Calculated properties

With r2SCAN meta-GGA, we obtain for YAgSeS in Cmm2, no. 35 a root-mean-square displacement of Ag along one axis at 0 K of 0.052 Å, a root-mean-square displacement of Y along one axis at 0 K of 0.042 Å, a root-mean-square displacement of Se along one axis at 0 K of 0.043 Å and a root-mean-square displacement of S along one axis at 0 K of 0.053 Å.
Calculations on Zr3GeO in Cmcm, no. 63 with r2SCAN meta-GGA yield a root-mean-square displacement of Zr along one axis at 0 K of 0.034 Å, a root-mean-square displacement of Ge along one axis at 0 K of 0.037 Å and a root-mean-square displacement of O along one axis at 0 K of 0.056 Å.
With r2SCAN meta-GGA, we obtain for RbAuF6 in R-3 a root-mean-square displacement of Rb along one axis at 0 K of 0.055 Å, a root-mean-square displacement of Au along one axis at 0 K of 0.038 Å and a root-mean-square displacement of F along one axis at 0 K of 0.074 Å.
With r2SCAN meta-GGA, we obtain for Ag2FeGeSe4 in Pmn2_1, no. 31 a root-mean-square displacement of Ag along one axis at 0 K of 0.055 Å, a root-mean-square displacement of Fe along one axis at 0 K of 0.050 Å, a root-mean-square displacement of Ge along one axis at 0 K of 0.043 Å and a root-mean-square displacement of Se along one axis at 0 K of 0.046 Å.
Calculations on ordered Mg0.5Zn0.5Se in I-42d, no. 122 with r²SCAN+rVV10 yield a root-mean-square displacement of Mg along one axis at 0 K of 0.060 Å, a root-mean-square displacement of Zn along one axis at 0 K of 0.049 Å and a root-mean-square displacement of Se along one axis at 0 K of 0.044 Å.
With r2SCAN meta-GGA, we obtain for GdVO4 in I4_1/a, no. 88 a root-mean-square displacement of Gd along one axis at 0 K of 0.031 Å, a root-mean-square displacement of V along one axis at 0 K of 0.037 Å and a root-mean-square displacement of O along one axis at 0 K of 0.058 Å.
Calculations on CaSn2O5 in Cmcm, no. 63 with r2SCAN meta-GGA yield a root-mean-square displacement of Ca along one axis at 0 K of 0.044 Å, a root-mean-square displacement of Sn along one axis at 0 K of 0.031 Å and a root-mean-square displacement of O along one axis at 0 K of 0.058 Å.
With r²SCAN+rVV10, we obtain for K3NdAs2S8 in C2/c a root-mean-square displacement of K along one axis at 0 K of 0.076 Å, a root-mean-square displacement of Nd along one axis at 0 K of 0.039 Å, a root-mean-square displacement of As along one axis at 0 K of 0.045 Å and a root-mean-square displacement of S along one axis at 0 K of 0.061 Å.
Calculations on LaCo2Ge2 in I4/mmm, no. 139 with r2SCAN meta-GGA yield a root-mean-square displacement of La along one axis at 0 K of 0.035 Å, a root-mean-square displacement of Co along one axis at 0 K of 0.042 Å and a root-mean-square displacement of Ge along one axis at 0 K of 0.039 Å.
With r²SCAN+rVV10, we obtain for Sr3SnN in Pm-3m, no. 221 a root-mean-square displacement of Sr along one axis at 0 K of 0.046 Å, a root-mean-square displacement of Sn along one axis at 0 K of 0.045 Å and a root-mean-square displacement of N along one axis at 0 K of 0.065 Å.
With r2SCAN meta-GGA, we obtain for CaBiCuS3 in P21/m a root-mean-square displacement of Ca along one axis at 0 K of 0.056 Å, a root-mean-square displacement of Bi along one axis at 0 K of 0.036 Å, a root-mean-square displacement of Cu along one axis at 0 K of 0.056 Å and a root-mean-square displacement of S along one axis at 0 K of 0.054 Å.
With r2SCAN meta-GGA, we obtain for La2MnN3 in Immm, no. 71 a root-mean-square displacement of La along one axis at 0 K of 0.032 Å, a root-mean-square displacement of Mn along one axis at 0 K of 0.039 Å and a root-mean-square displacement of N along one axis at 0 K of 0.060 Å.
Calculations on Ba2CoWO6 in Fm-3m with r²SCAN+U yield a root-mean-square displacement of Ba along one axis at 0 K of 0.035 Å, a root-mean-square displacement of Co along one axis at 0 K of 0.040 Å, a root-mean-square displacement of W along one axis at 0 K of 0.026 Å and a root-mean-square displacement of O along one axis at 0 K of 0.058 Å.
Calculations on CsW3Cl9 in P-3, no. 147 with r²SCAN+U+rVV10 yield a root-mean-square displacement of Cs along one axis at 0 K of 0.050 Å, a root-mean-square displacement of W along one axis at 0 K of 0.034 Å and a root-mean-square displacement of Cl along one axis at 0 K of 0.057 Å.
With r²SCAN+rVV10, we obtain for Sr2Ca2Sb2O in I4/mmm, no. 139 a root-mean-square displacement of Sr along one axis at 0 K of 0.045 Å, a root-mean-square displacement of Ca along one axis at 0 K of 0.050 Å, a root-mean-square displacement of Sb along one axis at 0 K of 0.038 Å and a root-mean-square displacement of O along one axis at 0 K of 0.064 Å.
With r²SCAN+U, we obtain for betaI-Li2CoSiO4 a root-mean-square displacement of Li along one axis at 0 K of 0.080 Å, a root-mean-square displacement of Co along one axis at 0 K of 0.043 Å, a root-mean-square displacement of Si along one axis at 0 K of 0.042 Å and a root-mean-square displacement of O along one axis at 0 K of 0.055 Å.
With r²SCAN+rVV10, we obtain for K8Bi2Se in Immm, no. 71 a root-mean-square displacement of K along one axis at 0 K of 0.075 Å, a root-mean-square displacement of Bi along one axis at 0 K of 0.042 Å and a root-mean-square displacement of Se along one axis at 0 K of 0.062 Å.